Simulation summary

We ran r²SCAN on KYbSiS4 (space group P21) and found that its constant-volume heat capacity at 50 K is 50.4 J/(mol K), its constant-volume heat capacity at 100 K is 98.0 J/(mol K), its constant-volume heat capacity at 200 K is 139.3 J/(mol K), its constant-volume heat capacity at 298 K is 155.4 J/(mol K), its constant-volume heat capacity at 600 K is 168.7 J/(mol K) and its constant-volume heat capacity at 1000 K is 172.2 J/(mol K).

Experiment gives IrO2 (P42/mnm) a heat capacity of 57.3 J/(mol K) (298 K). When pyrite-type IrO2 is calculated with r²SCAN, the constant-volume heat capacity at 50 K is 4.8 J/(mol K), the constant-volume heat capacity at 100 K is 16.8 J/(mol K), the constant-volume heat capacity at 200 K is 37.5 J/(mol K), the constant-volume heat capacity at 298 K is 51.6 J/(mol K), the constant-volume heat capacity at 600 K is 67.5 J/(mol K) and the constant-volume heat capacity at 1000 K is 72.0 J/(mol K).

We ran r²SCAN on Ge3N4 (space group I-43d) and found that its constant-volume heat capacity at 50 K is 9.8 J/(mol K), its constant-volume heat capacity at 100 K is 38.5 J/(mol K), its constant-volume heat capacity at 200 K is 84.0 J/(mol K), its constant-volume heat capacity at 298 K is 114.1 J/(mol K), its constant-volume heat capacity at 600 K is 153.3 J/(mol K) and its constant-volume heat capacity at 1000 K is 165.9 J/(mol K).

We ran r2SCAN+U on CsVF4 (space group P2/c) and found that its constant-volume heat capacity at 50 K is 39.0 J/(mol K), its constant-volume heat capacity at 100 K is 74.4 J/(mol K), its constant-volume heat capacity at 200 K is 111.6 J/(mol K), its constant-volume heat capacity at 298 K is 128.4 J/(mol K), its constant-volume heat capacity at 600 K is 143.4 J/(mol K) and its constant-volume heat capacity at 1000 K is 147.6 J/(mol K).

We ran r²SCAN on Sr3Co(CN)3 (space group P63/m) and found that its constant-volume heat capacity at 50 K is 51 J/(mol K), its constant-volume heat capacity at 100 K is 103 J/(mol K), its constant-volume heat capacity at 200 K is 156 J/(mol K), its constant-volume heat capacity at 298 K is 184 J/(mol K), its constant-volume heat capacity at 600 K is 219 J/(mol K) and its constant-volume heat capacity at 1000 K is 235 J/(mol K).

We ran r2SCAN+rVV10 on C4H6O6Zn (space group P21/c) and found that its constant-volume heat capacity at 50 K is 34 J/(mol K), its constant-volume heat capacity at 100 K is 87 J/(mol K), its constant-volume heat capacity at 200 K is 148 J/(mol K), its constant-volume heat capacity at 298 K is 194 J/(mol K), its constant-volume heat capacity at 600 K is 287 J/(mol K) and its constant-volume heat capacity at 1000 K is 345 J/(mol K).

When ZnV3O7 (space group P-1) is calculated with r2SCAN+U, the constant-volume heat capacity at 50 K is 28 J/(mol K), the constant-volume heat capacity at 100 K is 74 J/(mol K), the constant-volume heat capacity at 200 K is 155 J/(mol K), the constant-volume heat capacity at 298 K is 202 J/(mol K), the constant-volume heat capacity at 600 K is 252 J/(mol K) and the constant-volume heat capacity at 1000 K is 266 J/(mol K).

When TiSb3S8 (space group R-3m) is calculated with r2SCAN+rVV10, the constant-volume heat capacity at 50 K is 71 J/(mol K), the constant-volume heat capacity at 100 K is 164 J/(mol K), the constant-volume heat capacity at 200 K is 250 J/(mol K), the constant-volume heat capacity at 298 K is 275 J/(mol K), the constant-volume heat capacity at 600 K is 293 J/(mol K) and the constant-volume heat capacity at 1000 K is 298 J/(mol K).

We ran r2SCAN+rVV10 on AgCuInGaTe4 (space group I-4) and found that its constant-volume heat capacity at 50 K is 93.6 J/(mol K), its constant-volume heat capacity at 100 K is 153.6 J/(mol K), its constant-volume heat capacity at 200 K is 185.6 J/(mol K), its constant-volume heat capacity at 298 K is 192.8 J/(mol K), its constant-volume heat capacity at 600 K is 197.6 J/(mol K) and its constant-volume heat capacity at 1000 K is 199.2 J/(mol K).

We ran r²SCAN on SmPO4 (space group P6422) and found that its constant-volume heat capacity at 50 K is 18.0 J/(mol K), its constant-volume heat capacity at 100 K is 46.2 J/(mol K), its constant-volume heat capacity at 200 K is 80.4 J/(mol K), its constant-volume heat capacity at 298 K is 100.2 J/(mol K), its constant-volume heat capacity at 600 K is 130.2 J/(mol K) and its constant-volume heat capacity at 1000 K is 141.6 J/(mol K).

We ran r2SCAN+U on CaCrB3O7 (space group Cmme) and found that its constant-volume heat capacity at 50 K is 11 J/(mol K), its constant-volume heat capacity at 100 K is 44 J/(mol K), its constant-volume heat capacity at 200 K is 114 J/(mol K), its constant-volume heat capacity at 298 K is 168 J/(mol K), its constant-volume heat capacity at 600 K is 248 J/(mol K) and its constant-volume heat capacity at 1000 K is 278 J/(mol K).

When AgGeF6 (space group P-1) is calculated with r²SCAN, the constant-volume heat capacity at 50 K is 37.6 J/(mol K), the constant-volume heat capacity at 100 K is 80.0 J/(mol K), the constant-volume heat capacity at 200 K is 136.0 J/(mol K), the constant-volume heat capacity at 298 K is 163.2 J/(mol K), the constant-volume heat capacity at 600 K is 188.8 J/(mol K) and the constant-volume heat capacity at 1000 K is 195.2 J/(mol K).

We ran r²SCAN on SrPdZn (space group Pnma) and found that its constant-volume heat capacity at 50 K is 37.5 J/(mol K), its constant-volume heat capacity at 100 K is 61.2 J/(mol K), its constant-volume heat capacity at 200 K is 71.1 J/(mol K), its constant-volume heat capacity at 298 K is 73.2 J/(mol K), its constant-volume heat capacity at 600 K is 74.4 J/(mol K) and its constant-volume heat capacity at 1000 K is 74.7 J/(mol K).

When VO(SeO3) (space group P21/c) is calculated with r2SCAN+U, the constant-volume heat capacity at 50 K is 17.4 J/(mol K), the constant-volume heat capacity at 100 K is 45.6 J/(mol K), the constant-volume heat capacity at 200 K is 86.4 J/(mol K), the constant-volume heat capacity at 298 K is 109.2 J/(mol K), the constant-volume heat capacity at 600 K is 135.6 J/(mol K) and the constant-volume heat capacity at 1000 K is 144.0 J/(mol K).

When Bi2In4S9 (space group P21/m) is calculated with r2SCAN+rVV10, the constant-volume heat capacity at 50 K is 116 J/(mol K), the constant-volume heat capacity at 100 K is 222 J/(mol K), the constant-volume heat capacity at 200 K is 316 J/(mol K), the constant-volume heat capacity at 298 K is 346 J/(mol K), the constant-volume heat capacity at 600 K is 368 J/(mol K) and the constant-volume heat capacity at 1000 K is 372 J/(mol K).

We ran r²SCAN on Li2Cu3(SeO3)2(SeO4)2 (space group C2/c) and found that its constant-volume heat capacity at 50 K is 83 J/(mol K), its constant-volume heat capacity at 100 K is 191 J/(mol K), its constant-volume heat capacity at 200 K is 340 J/(mol K), its constant-volume heat capacity at 298 K is 426 J/(mol K), its constant-volume heat capacity at 600 K is 524 J/(mol K) and its constant-volume heat capacity at 1000 K is 554 J/(mol K).

When Pt3O4 (space group Pm-3n) is calculated with r²SCAN, the constant-volume heat capacity at 50 K is 28.7 J/(mol K), the constant-volume heat capacity at 100 K is 67.9 J/(mol K), the constant-volume heat capacity at 200 K is 107.1 J/(mol K), the constant-volume heat capacity at 298 K is 130.9 J/(mol K), the constant-volume heat capacity at 600 K is 160.3 J/(mol K) and the constant-volume heat capacity at 1000 K is 168.7 J/(mol K).

We ran r²SCAN on Cs2B12H12 (space group Fm-3) and found that its constant-volume heat capacity at 50 K is 68 J/(mol K), its constant-volume heat capacity at 100 K is 91 J/(mol K), its constant-volume heat capacity at 200 K is 153 J/(mol K), its constant-volume heat capacity at 298 K is 247 J/(mol K), its constant-volume heat capacity at 600 K is 437 J/(mol K) and its constant-volume heat capacity at 1000 K is 536 J/(mol K).

Measurements on BaS (Fm-3m) find a heat capacity of 49 J/(mol K) (298 K). We ran r2SCAN+rVV10 on rock-salt BaS (space group Fm-3m) and found that its constant-volume heat capacity at 50 K is 19.8 J/(mol K), its constant-volume heat capacity at 100 K is 36.4 J/(mol K), its constant-volume heat capacity at 200 K is 45.8 J/(mol K), its constant-volume heat capacity at 298 K is 48.0 J/(mol K), its constant-volume heat capacity at 600 K is 49.4 J/(mol K) and its constant-volume heat capacity at 1000 K is 49.8 J/(mol K).

When ThRh2 (space group P63/mmc) is calculated with r²SCAN, the constant-volume heat capacity at 50 K is 39.6 J/(mol K), the constant-volume heat capacity at 100 K is 62.4 J/(mol K), the constant-volume heat capacity at 200 K is 71.4 J/(mol K), the constant-volume heat capacity at 298 K is 73.2 J/(mol K), the constant-volume heat capacity at 600 K is 74.4 J/(mol K) and the constant-volume heat capacity at 1000 K is 74.7 J/(mol K).

When AgCoO2 (space group P63/mmc) is calculated with r2SCAN+U, the constant-volume heat capacity at 50 K is 11.2 J/(mol K), the constant-volume heat capacity at 100 K is 28.0 J/(mol K), the constant-volume heat capacity at 200 K is 55.2 J/(mol K), the constant-volume heat capacity at 298 K is 72.8 J/(mol K), the constant-volume heat capacity at 600 K is 91.2 J/(mol K) and the constant-volume heat capacity at 1000 K is 96.4 J/(mol K).

When Sr2VO3(PO4) (space group Cm) is calculated with r²SCAN, the constant-volume heat capacity at 50 K is 46 J/(mol K), the constant-volume heat capacity at 100 K is 100 J/(mol K), the constant-volume heat capacity at 200 K is 163 J/(mol K), the constant-volume heat capacity at 298 K is 197 J/(mol K), the constant-volume heat capacity at 600 K is 245 J/(mol K) and the constant-volume heat capacity at 1000 K is 263 J/(mol K).

We ran r2SCAN+rVV10 on CsErS2 (space group R-3m) and found that its constant-volume heat capacity at 50 K is 36.4 J/(mol K), its constant-volume heat capacity at 100 K is 66.0 J/(mol K), its constant-volume heat capacity at 200 K is 88.0 J/(mol K), its constant-volume heat capacity at 298 K is 94.0 J/(mol K), its constant-volume heat capacity at 600 K is 98.4 J/(mol K) and its constant-volume heat capacity at 1000 K is 99.2 J/(mol K).

When La2InSbO7 (space group Imma) is calculated with r²SCAN, the constant-volume heat capacity at 50 K is 37 J/(mol K), the constant-volume heat capacity at 100 K is 98 J/(mol K), the constant-volume heat capacity at 200 K is 179 J/(mol K), the constant-volume heat capacity at 298 K is 219 J/(mol K), the constant-volume heat capacity at 600 K is 257 J/(mol K) and the constant-volume heat capacity at 1000 K is 268 J/(mol K).

When RbSbO2 (space group C2/c) is calculated with r²SCAN, the constant-volume heat capacity at 50 K is 31.6 J/(mol K), the constant-volume heat capacity at 100 K is 52.0 J/(mol K), the constant-volume heat capacity at 200 K is 74.0 J/(mol K), the constant-volume heat capacity at 298 K is 84.8 J/(mol K), the constant-volume heat capacity at 600 K is 95.2 J/(mol K) and the constant-volume heat capacity at 1000 K is 98.0 J/(mol K).

When B19 WIr is calculated with r²SCAN, the constant-volume heat capacity at 50 K is 14.4 J/(mol K), the constant-volume heat capacity at 100 K is 34.4 J/(mol K), the constant-volume heat capacity at 200 K is 45.2 J/(mol K), the constant-volume heat capacity at 298 K is 47.8 J/(mol K), the constant-volume heat capacity at 600 K is 49.4 J/(mol K) and the constant-volume heat capacity at 1000 K is 49.6 J/(mol K).

We ran r2SCAN+rVV10 on Cd3Te2Se (space group Cc) and found that its constant-volume heat capacity at 50 K is 75.0 J/(mol K), its constant-volume heat capacity at 100 K is 118.8 J/(mol K), its constant-volume heat capacity at 200 K is 140.4 J/(mol K), its constant-volume heat capacity at 298 K is 145.2 J/(mol K), its constant-volume heat capacity at 600 K is 148.8 J/(mol K) and its constant-volume heat capacity at 1000 K is 149.4 J/(mol K).

When La2MgPtO6 (space group R-3) is calculated with r²SCAN, the constant-volume heat capacity at 50 K is 40 J/(mol K), the constant-volume heat capacity at 100 K is 92 J/(mol K), the constant-volume heat capacity at 200 K is 162 J/(mol K), the constant-volume heat capacity at 298 K is 198 J/(mol K), the constant-volume heat capacity at 600 K is 234 J/(mol K) and the constant-volume heat capacity at 1000 K is 243 J/(mol K).

When Cu2RhF6 (space group Pnnm) is calculated with r²SCAN, the constant-volume heat capacity at 50 K is 43.2 J/(mol K), the constant-volume heat capacity at 100 K is 99.9 J/(mol K), the constant-volume heat capacity at 200 K is 165.6 J/(mol K), the constant-volume heat capacity at 298 K is 192.6 J/(mol K), the constant-volume heat capacity at 600 K is 216.0 J/(mol K) and the constant-volume heat capacity at 1000 K is 221.4 J/(mol K).

Measurements on MgO (phase not stated) find a heat capacity of 37.2 J/(mol K) (298 K, fused, 99.9% MgO). We ran r²SCAN on MgO (space group Ibam) and found that its constant-volume heat capacity at 50 K is 1.6 J/(mol K), its constant-volume heat capacity at 100 K is 8.6 J/(mol K), its constant-volume heat capacity at 200 K is 26.2 J/(mol K), its constant-volume heat capacity at 298 K is 36.2 J/(mol K), its constant-volume heat capacity at 600 K is 45.8 J/(mol K) and its constant-volume heat capacity at 1000 K is 48.4 J/(mol K).

We ran r2SCAN+rVV10 on K6O2IBr (space group P4/mmm) and found that its constant-volume heat capacity at 50 K is 121 J/(mol K), its constant-volume heat capacity at 100 K is 184 J/(mol K), its constant-volume heat capacity at 200 K is 227 J/(mol K), its constant-volume heat capacity at 298 K is 238 J/(mol K), its constant-volume heat capacity at 600 K is 247 J/(mol K) and its constant-volume heat capacity at 1000 K is 248 J/(mol K).

When AlWO4 (space group P21/c) is calculated with r2SCAN+U, the constant-volume heat capacity at 50 K is 9.6 J/(mol K), the constant-volume heat capacity at 100 K is 31.8 J/(mol K), the constant-volume heat capacity at 200 K is 76.8 J/(mol K), the constant-volume heat capacity at 298 K is 105.0 J/(mol K), the constant-volume heat capacity at 600 K is 135.0 J/(mol K) and the constant-volume heat capacity at 1000 K is 144.0 J/(mol K).